compound	symmetry	case	functional	remark	result
PbSi3Ge4	R3m, No. 160	-2.25% biaxial strain in the (0001) plane, other dimensions held	PBEsol	-	density of states within about 0.2 eV of the Fermi level 0.186 states/eV per atom; energy relative to the unstrained cell 12.41 meV/atom; mean in-plane stress, positive in tension -3.841 GPa
Mg3Y	Pm-3m	-	LDA	-	density of states within about 0.2 eV of the Fermi level 0.903 states/eV per atom; mean Fermi velocity 4.376 10⁵ m/s
Cr2MoGe	Ama2, No. 40	-	vdW-DF2	-	density of states within about 0.2 eV of the Fermi level 0.723 states/eV per atom
Zn2Ru2CaB	P4/mmm, No. 123	-	r²SCAN	-	density of states within about 0.2 eV of the Fermi level 0.639 states/eV per atom; Drude plasma energy (mean over directions) 3.173 eV; Drude plasma energy (in the basal plane) 2.943 eV; Drude plasma energy (along c) 3.588 eV; resistivity times mean free path, ρλ (mean over directions) 16.18 10⁻¹⁶ Ω m²; resistivity times mean free path, ρλ (in the basal plane) 16.96 10⁻¹⁶ Ω m²
AuNiSr3(110) slab	C2/m, No. 12	12.0 Å film	r²SCAN	-	density of states within about 0.2 eV of the Fermi level 0.819 states/eV per atom
PtBa2LiO6	P4/mmm, No. 123	-	vdW-DF-cx	-	density of states within about 0.2 eV of the Fermi level 1.052 states/eV per atom
GaNi3Te2	P63/mmc, No. 194	atomically thin sheet, 4 layers	rev-vdW-DF2	-	density of states within about 0.2 eV of the Fermi level 0.626 states/eV per atom
Nb2TiSi3Ge3	C2, No. 5	-	AM05	-	density of states within about 0.2 eV of the Fermi level 0.271 states/eV per atom
SnZr3N(100) slab	Cmcm, No. 63	6.9 Å film	PBEsol	-	density of states within about 0.2 eV of the Fermi level 0.842 states/eV per atom
ordered Hf0.5Zr0.5Ni2B2	Cmmm, No. 65	+3.6% shear strain between [001] and [010]	PBEsol	-	density of states within about 0.2 eV of the Fermi level 0.535 states/eV per atom; energy relative to the unstrained cell 7.085 meV/atom; shear stress 6.352 GPa
Mn3V2Ti	P4/mmm, No. 123	on the lattice of TiNb2Mn3	PBEsol	doubtful	density of states within about 0.2 eV of the Fermi level 0.459 states/eV per atom; spin polarisation near the Fermi level -45.05 %; largest spin moment on one atom 1.122 μB
Fe2YbO4	R-3m, No. 166	-	r²SCAN	4f moments left out	density of states within about 0.2 eV of the Fermi level 0.243 states/eV per atom; spin polarisation near the Fermi level 68.66 %; largest spin moment on one atom 4.054 μB
Zr3S2Se2Te2	P3m1, No. 156	-	HSE06+D3(BJ)	-	density of states within about 0.2 eV of the Fermi level 0.098 states/eV per atom
NiPtGeSi	Pmn21, No. 31	-	r2SCAN+rVV10	-	density of states within about 0.2 eV of the Fermi level 0.270 states/eV per atom
Mo2Ta5	I4/mmm, No. 139	-	PBEsol	-	density of states within about 0.2 eV of the Fermi level 0.989 states/eV per atom; shear modulus (Hill average) 67.21 GPa; Young's modulus (Hill average) 183.5 GPa; elastic constant C11 340.7 GPa; elastic constant C12 172.1 GPa; elastic constant C13 173.2 GPa
Sr2LaRh	R3m	-	PBEsol	-	density of states within about 0.2 eV of the Fermi level 0.685 states/eV per atom; mean Fermi velocity 2.315 10⁵ m/s; shear modulus (Hill average) 8.83 GPa; Young's modulus (Hill average) 23.24 GPa; elastic constant C11 42.05 GPa; elastic constant C12 14.67 GPa
SnSiN2	P-6m2	-	r2SCAN+D3(BJ)	-	density of states within about 0.2 eV of the Fermi level 0.479 states/eV per atom; mean Fermi velocity 4.202 10⁵ m/s
PtBi2CuO6	R3, No. 146	-	PBEsol	-	density of states within about 0.2 eV of the Fermi level 0.468 states/eV per atom; spin polarisation near the Fermi level -62.12 %; largest spin moment on one atom 0.447 μB
Co4TiSc	F-43m, No. 216	on the lattice of ScHfCo4	PBEsol	-	density of states within about 0.2 eV of the Fermi level 1.299 states/eV per atom; spin polarisation near the Fermi level -35.26 %; largest spin moment on one atom 0.842 μB
Rh2AgGa2	P4/mbm	(100) surface, 10.6 Å film	HSEsol	-	density of states within about 0.2 eV of the Fermi level 0.334 states/eV per atom
Pd3S	Cmcm	+3% uniaxial strain along [100]	HISS	-	density of states within about 0.2 eV of the Fermi level 0.193 states/eV per atom
InSc2Mg(110) slab	Pmmm, No. 47	5.2 Å film	r2SCAN+SOC	-	density of states within about 0.2 eV of the Fermi level 1.465 states/eV per atom
TiScO	P4/nmm, No. 129	-	PBEsol	-	density of states within about 0.2 eV of the Fermi level 0.717 states/eV per atom; shear modulus (Hill average) 84.90 GPa; Young's modulus (Hill average) 216.0 GPa; elastic constant C11 248.2 GPa; elastic constant C12 108.8 GPa; elastic constant C13 119.3 GPa
SnTiSe3Te	Cm	-	rev-vdW-DF2	-	density of states within about 0.2 eV of the Fermi level 0.268 states/eV per atom